DFT results

Y2AuZn intermetallic in P4/mmm, no. 123 by r²SCAN -> resistivity × MFP, worst axis 30.1 ×10⁻¹⁶ Ω m²
Ba3V4O13 in C2/c, O 1s core level, reference: IrO2, in space group 136 by r²SCAN -> E_B referred to the valence-band maximum (VBM) 528.01 eV, core-level shift (CLS) -1.99 eV, core-level shift in the initial-state approximation -3.41 eV, final-state contribution to the CLS 1.42 eV
TiNbW2N4 in Pmm2, neutral W vacancy (site 2 of 2), 32-atom cell, from the pure elements by PET-OMAD-S (machine-learned potential) -> formation energy -1.6 eV
IrPd3 in I4/mmm by r²SCAN -> L* value 90, a* value 0.00, color parameter b* 3, CIELAB chroma C* 3
hafnium molybdenum oxide HfMo2O8 in P-31c, no. 163 by r2SCAN+rVV10 -> m* of holes parallel to the (001) plane 5.5 m_0, hole effective mass along c 16 m_0
MoW2Se3Te3 in P3m1 by rev-vdW-DF2 -> volume 23 Å^3/atom
cesium lithium mercury sulfide CsLiHgS2 in Cmme, no. 67, for T = 300 K by r2SCAN+rVV10 -> ω at 50% κ_ph accumulation 35 cm^-1, ω at 90% κ_ph accumulation 117 cm^-1
CoMnFe(PO4)3 in Pm by r2SCAN+U -> volume 11 Å^3/atom
Cs2Hf(BO3)2 in R-3m by r2SCAN+rVV10 -> V_zz at the O nucleus -6.87 ×10²¹ V/m², η_Q(O) 0.81, O quadrupolar coupling magnitude 4.25 MHz, highest O NQR frequency 1.16 MHz
platinum aluminum chromium oxide Pt2AlCrO8 in Immm, no. 71, for T = 600 K by r²SCAN -> wavenumber below which modes carry 50% of the heat in a polycrystal with 100 nm grains 131 cm^-1, wavenumber below which modes carry 90% of the heat in a polycrystal with 100 nm grains 262 cm^-1
CoAl2 intermetallic in I4/mmm, no. 139 by MACE-MPA-0 (machine-learned potential) -> elastic modulus C44 127.1 GPa, polycrystalline Poisson's ratio ν (Hill average) 0.327
K3ZnMn2F9 in P-3m1 by HSE06 -> calculated E_g (direct) 4.94 eV
gallium bismuth arsenide Ga8BiAs7 in F-43m, no. 216, neutral missing As atom (v_{As}), Wyckoff position 24g (0.0, 0.25, 0.25), As-rich limit by r²SCAN -> formation energy 3.0 eV
Pd9Cu2In intermetallic in P4/mmm, no. 123 by r²SCAN -> ε″ (interband, 0.5 eV) 146, ε″ (interband, 0.75 eV) 55, ε″ (interband, 1 eV) 33, ε″ (interband, 1.25 eV) 28, ε″ (interband, 1.5 eV) 24, ε″ (interband, 2 eV) 17
Sr2Pd3Cu intermetallic in P63/mmc, no. 194 by r²SCAN -> width of the photon-energy range with hyperbolic dispersion 0.00 eV, avg. Im ε_inter for λ from 800 to 2500 nm 29
β-NH4LiSO4(110) in Pna21, no. 33, outermost layer O, subsurface 2 H by r²SCAN -> calculated surface electronic gap 5.42 eV
Sr5P3F in P63/mcm by r2SCAN+rVV10 and r2SCAN -> band center of the strongest IR absorption 221 cm^-1, absolute infrared intensity of the most intense band 2333 km/mol, combined IR intensity of all vibrational modes 4388 km/mol, max. polar LO freq. 311 cm^-1
platinum vanadium telluride PtV2Te6 in C2/m, no. 12 by r2SCAN+rVV10 -> formation enthalpy -0.4 eV/atom
Ca2CuZn7 intermetallic in P-4m2, no. 115 by r²SCAN -> L* value 93, a* value -2, color parameter b* 9, CIELAB chroma C* 9
Ir (111)–SnO2 (100) interface by r2SCAN+rVV10 -> interface spacing 1.83 angstrom
Cu13Fe2Ge2S16 in P-43m, no. 215 by r²SCAN -> formation enthalpy -0.4 eV/atom
Sc6Mg5Ag in Cmmm by r²SCAN -> stiffness coefficient c44 55.7 GPa, stiffness coefficient c55 56.7 GPa, stiffness coefficient c66 15.2 GPa
thallium platinum selenide TlPt2Se3 in P-3m1, no. 164, free holes by HSE06+SOC -> largest ratio of power factor to scattering time at 300 K with a thermopower of at least 100 μV/K in magnitude 17 ×10¹⁰ W/(m K² s)
K2ThBr6 in P-31m, -2% uniaxial strain along [11-20] by HSE06+D3(BJ) -> frequency of the lowest Γ-point optical mode (negative values denote imaginary frequencies) -29.57 cm^-1
CrMnIrAl intermetallic in F-43m, no. 216 by r²SCAN -> net spin moment 0.3 μB/atom
amorphous Ta-Nb-Zr-Hf-O (cation ratio Ta:Nb:Zr:Hf = 54:21:15:10) by r2SCAN+rVV10 (remark: a learned potential made the glass) -> mean Born charge of Hf 5.31 e, mean Born charge of Nb 6.02 e, mean Born charge of O -2.50 e, mean Born charge of Ta 6.05 e, mean Born charge of Zr 5.49 e
cesium potassium ruthenium oxide CsK5Ru2O9 in Pnma, no. 62 by r²SCAN -> formation enthalpy -1.5 eV/atom
PtTe2 monolayer in contact with Cu3Au (111) by r2SCAN+rVV10 -> ideal work of separation (unrelaxed) 1.14 J/m², interface distance d 2.53 angstrom, contact work function 5.00 eV, change in vacuum level upon adsorption of the 2D material -0.440 eV
BaPt2Cu3 in P6/mmm by r²SCAN (remark: metallic, and in good metals electrons carry most of the heat) -> Wiedemann–Franz estimate of κ_e at T = 300 K 48 W/(m K), B/G 2.63, longitudinal wave velocity 3.88 km/s, speed of sound (transverse waves) 1.95 km/s, Debye velocity 2.19 km/s, Debye temperature 249 K, lower limit of lattice thermal conductivity 0.63 W/(m K)
Hf2Ti3Ge4 in P21/c by the RPA on formation and cohesion (on r2SCAN's orbitals) -> cohesive energy in the random-phase approximation 5.42 eV/atom
PdSe6Br2 in P-1, electrons by r2SCAN+SOC (remark: The undoped crystal's own electrons and holes change the coefficient by 10 μV/K or more up to 10¹⁹ per cm³ at 900 K, and the second set's often at heavier doping and lower temperature too. Those values hang on the gap, and on giving electrons and holes the same relaxation time. r2SCAN usually makes a gap too narrow. HSE06 gives these bands a gap of 1.60 eV) -> Seebeck coefficient at 900 K and a carrier concentration of 1e+18 cm⁻³ -342 uV/K, Seebeck coefficient at 900 K and a carrier concentration of 1e+19 cm⁻³ -529 uV/K, Seebeck coefficient at 900 K and a carrier concentration of 1e+20 cm⁻³ -350 uV/K, Seebeck coefficient at 900 K and a carrier concentration of 1e+21 cm⁻³ -149 uV/K
rubidium uranium plutonium oxide RbUPuO6 in C2/m, no. 12 by r2SCAN shifted to the HSE06 gap -> calculated energy difference ΔE (absorption onset minus band gap) 0.15 eV, direct optical absorption onset E_onset at 10 μm⁻¹ 3.38 eV, coefficient of direct absorption for 589 nm light 0.00 per μm, ideal solar cell efficiency η (thickness L = 0.5 μm, direct absorption) 8.4 %